compound, space group, theory, convex hull distance ΔE_hull [meV/atom], cohesive energy of the solid [eV/atom], N(E_F) [per eV per atom], unenhanced Sommerfeld coefficient γ [mJ/(mol K²)], ρ [g/cm3], formation energy with SOC [eV/atom]
TiTcPtGa, F-43m, r2SCAN, 0.0, 5.62, 0.03, 0.28, 11.77, -0.748